r²SCAN+rVV10 run on I4/mcm Ta2Si(112) on P42/nmc ZrO2(100), fit 2 (remark: this method failed a lab check: work of separation) finished: work of separation = 2.09 J/m²
r²SCAN+rVV10 run on YPr2Rb3Se6 in No. 12 (remark: 4f levels left out) finished: calculated band gap = 2.20 eV
r²SCAN+U run on V4MgO10 in No. 2, (001) face, outermost layer O, subsurface V, from the bulk band edges finished: surface ionization energy = 7.95 eV
HSE run on RuMgLaSrO6 in No. 7 finished: calculated band gap = 2.74 eV
mBEEF run on RhZn7 in Fm-3m, neutral Rh-on-Zn antisite (next to 12 Zn), 32-atom cell finished: density of states within about 0.4 eV of the Fermi level = 0.355 states/eV per atom
r²SCAN run on LaP6N12H4 in No. 39 finished: other spins edge below the valence band top = 4.22 eV, other spins edge above the conduction band bottom = 0.21 eV
r²SCAN run on Ca2SrGe4 in No. 71 (remark: metallic, and in good metals electrons carry most of the heat) finished: bulk over shear modulus = 1.50, longitudinal sound speed = 4.58 km/s, transverse sound speed = 2.72 km/s, mean sound speed = 3.01 km/s, Debye temperature = 307 K, minimum lattice thermal conductivity = 0.65 W/(m K)
r²SCAN+rVV10 run on Na4Ge2Se5 in No. 2, (123) face, outermost layer 0.5 Se (out of Na4Se5), subsurface Ge, Na4Se4.5 (out of Na4Se5) and Ge finished: filled surface states above valence top = 0.75 eV, tensile surface stress averaged over directions = 0.3 N/m